First-principles data

Ta₂Ru₃Ge (space group P4/mmm) was studied in r2SCAN, where its electric field gradient V_zz at Ta equals 10.3 ×10²¹ V/m², its asymmetry parameter η of the Ta EFG tensor equals 0.00, its magnitude of e²qQ/h at the Ta site equals 788 MHz, its maximum tantalum nuclear quadrupole resonance (NQR) frequency equals 169 MHz, its electric field gradient V_zz at Ge equals -3.92 ×10²¹ V/m² and its asymmetry parameter η of the Ge EFG tensor equals 0.01.
MnV2Br6 (space group C2/m) was studied in r²SCAN+U+rVV10 shifted to the HSE06 gap, where its long-wavelength index of refraction equals 1.97, its electronic contribution to the dielectric constant equals 3.90, its n at 589 nm equals 2.02, its birefringence Δn at long wavelengths equals 0.064, its birefringence Δn at 589 nm equals 0.074 and its Abbe no. equals 28.
Within r²SCAN+rVV10, the HoHg(100)/WO₃(001) interface is found to have a minimum atom–atom distance between film and substrate of 2.19 angstrom and an interfacial dipole of -2.55 eV.
Ir₄P₄Te₃S (space group R3) (-3% biaxial strain in the (0001) plane) was studied in MACE-MPA-0 (machine-learned potential), where its lowest zone-centre optic mode frequency (negative when imaginary) equals 101.8 cm^-1.
Fe2Rh5Sn (space group Pbam) was studied in r2SCAN, where its magnetisation μ_0M equals 0.96 T and its spin polarization of the density of states at the Fermi level equals 37 %.
TiNb₃S₆ (space group P6₃22) was studied in r2SCAN, where its magnetisation μ_0M equals 0.064 T and its spin polarization of the density of states at the Fermi level equals 74 %.
Within HSE06+D3, Ga2TeS (space group Pmma) is found to have a V/N of 24.9 Å3/atom.
BiNi₂SnO₆ (space group R3) was studied in r²SCAN+U, where its absolute value of the spin moment μ_S at the Ni site (SOC included) equals 1.68 μB and its absolute value of the spin moment μ_S at the O site (SOC included) equals 0.15 μB.
rhombohedral Sb₂Te₃ was studied in LDA, where its lowest zone-centre optic mode frequency (negative when imaginary) equals 52.58 cm^-1.
Within HSE06 + SOC, In0.1875Al0.8125P/GaAs0.375P0.625 on Al0.8125Ga0.1875P(001) is found to have a conduction band offset ΔE_c (positive if lower in In₀.₁₈₇₅Al₀.₈₁₂₅P) of 0.530 eV, a valence band offset ΔE_v (positive if lower in GaAs₀.₃₇₅P₀.₆₂₅) of -0.702 eV, a calculated energy gap of In₀.₁₈₇₅Al₀.₈₁₂₅P of 2.112 eV and a calculated energy gap of GaAs₀.₃₇₅P₀.₆₂₅ of 1.939 eV.
Within r²SCAN+rVV10, Tl₄ICl₃ (space group Cmmm) is found to have an E_hull of 50 meV atom⁻¹, a cohesive energy of 2.89 eV atom⁻¹, a crystallographic density D_x of 6.30 g/cm3 and a ΔE_f with SOC of -0.955 eV atom⁻¹.
Within r2SCAN, Sr₂Pd₃Si (space group R-3m) is found to have an elastic tensor component C11 of 141 GPa, an elastic tensor component C12 of 53.5 GPa, an elastic tensor component C13 of 62.2 GPa, an elastic tensor component C33 of 152 GPa, an elastic tensor component C44 of 13.3 GPa and an elastic tensor component C14 of -2.9 GPa.
Within r²SCAN+rVV10, Ta₂PtS₅ (space group Cmcm) is found to have an exfoliation energy per unit area of 19.8 meV Å⁻², an E_exfoliation of 66 meV atom⁻¹, a monolayer WF of 5.38 eV, a layer thickness between outermost atomic planes of 4.38 angstrom and a monolayer strain on release from the crystal of 0.0 %.
NaBiF₄ (space group P4/mmm) was studied in DD-PBE0, where its calculated minimum direct band gap equals 8.293 eV.
Within r2SCAN, Ho2Zn(SO4)2(TeO3)2 (space group P-1) is found to have a bulk modulus B_0 of 54 GPa.
Within r²SCAN with HSE06 band edges, scheelite-type LaAsO₄ is found to have a p-type Fermi-level pinning energy relative to the valence band maximum of 1.53 eV and a depth of the n-type pinning level below E_C of 1.55 eV.
Within PET-OMAD-S (machine-learned potential), Sr₅AgZn₄ (space group P4/mmm) is found to have a single-crystal elastic constant C44 of 22.28 GPa, a ν (Hill average) of 0.222, a longitudinal sound velocity v_l (polycrystalline) of 3.417 km/s, a polycrystalline transverse sound velocity of 2.043 km/s and a Debye temperature Θ_D from the average sound velocity of 221.7 K.
Cu₃V₂F₁₂·12H₂O (space group P-1) was studied in r²SCAN+U, where its valence band effective density of states N_v at 300 K equals 7e+20 cm^-3, its E(VB) − E(VB−1) in the spin channel of the valence-band maximum equals 0.17 eV and its splitting between the highest spin-up and highest spin-down valence states equals 1.59 eV.
ReSeS (space group P-1) was studied in r²SCAN+rVV10, where its E_hull equals 0.0 meV atom⁻¹, its cohesive energy equals 5.16 eV atom⁻¹, its crystallographic density D_x equals 8.34 g/cm3 and its ΔE_f with SOC equals -0.542 eV atom⁻¹.
CaY2P (space group R-3m) was studied in r2SCAN, where its intrinsic resistivity at 300 K equals 58.5 μΩ-cm.
Within HSE06, the (10-10) face of AgZnScF₆ (space group P-31c) (Zn (out of ZnSc) termination above a half layer of F, a half layer of F, Sc (out of ZnSc) and Ag₂F₄, from the bulk band edges) is found to have a surface IP of 6.53 eV.
Within r2SCAN, Ge3C5 (space group P1) is found to have a lowest zone-centre optic mode frequency (negative when imaginary) of 108.2 cm^-1.
The (211) face of La₂NiN₂ (space group I4/mmm) (no spin) was studied in r2SCAN, where its electron work function equals 2.16 eV.
CaP₂S₄ (space group I4/m) was studied in r2SCAN, where its heat of formation equals -0.31 eV atom⁻¹.